Computed values

Cu₄Se₃Br (Pmn2₁) by DFT-r2SCAN => density of states at the Fermi energy 0.65 per eV per atom